Compound; Symmetry; Method; Remark; Hole conductivity effective mass (directional harmonic mean) [m₀]
Ca2TaNO3; Cmcm; WC; doubtful; 0.408
ordered ZrPtSn0.5Si0.5; R3m, rhombohedral; HLE17; -; 0.528